First-principles data

HSE06 hybrid DFT predicts that Cs2K2ZnAs2 in R-3m has a cell volume (hexagonal axes) of 878.7 Å³ and a number of atoms in the cell of 21.
r2SCAN meta-GGA predicts that FeIr₄Ni₂Pd intermetallic in Pm has a cell volume of 107.2 Å³ and a number of formula units Z of 1.
r2SCANh gives Mg15ZnC8 in F-43m a cell volume V of 1254 Å³ and a number of atoms in the cell of 96.
DFT (PBEsol) gives hcp lanthanum metal a volume of the unit cell of 69.44 Å³, a number of atoms in the cell of 2 and a volume per atom of 34.72 Å³.
r2SCAN meta-GGA gives NaTCM in R3̄c a conventional cell volume (hexagonal axes) of 670.6 Å³, a number of atoms in the cell of 48 and a volume per atom of 13.97 Å³.
DFT (PBEsol) predicts that barium selenide (BaSe₆) in C2/c has a volume of the conventional unit cell (Z = 4) of 758.9 Å³.
DFT (PBE) gives LaFe₂Rh₂ intermetallic in I4/mmm a conventional cell volume (10 atoms) of 183.5 Å³ and a volume per atom of 18.35 Å³.
RPBE gives PtIn₄ intermetallic in Im3̄m a cell volume of 270.9 Å³ and a number of formula units Z of 2.
PBE0 predicts that rock-salt cobaltous oxide has a cell volume V of 76.80 Å³ and a number of formula units Z of 4.
PET-MAD-S 1.6 (machine-learned potential) predicts that Ru₆Al₄SiGe in C2/m has a unit cell volume (24 atoms) of 314.1 Å³.
DFT (PBEsol) gives defect chalcopyrite mercury gallium sulfide a cell volume V of 310.7 Å³ and a number of formula units Z of 2.
vdW-DF-cx gives ScMo₅ intermetallic in P4/mmm a unit-cell volume (Z = 1) of 96.50 Å³.
optB88-vdW gives wurtzite cadmium monosulfide in P6₃mc a unit-cell volume of 104.3 Å³ and a number of formula units Z of 2.
r2SCAN meta-GGA gives Ba3Np2O7 in I4/mmm a unit cell volume of 439.2 Å³ and a number of formula units Z of 2.
HSE06 hybrid DFT predicts that Ca2HfZrN4 in P2/m has a unit cell volume of 104.7 Å³ and a number of formula units Z of 1.
r2SCAN meta-GGA predicts that tungsten chromium carbide (WCr₄₇C₄₈) in P6̄2m has a unit-cell volume (Z = 1) of 791.0 Å³.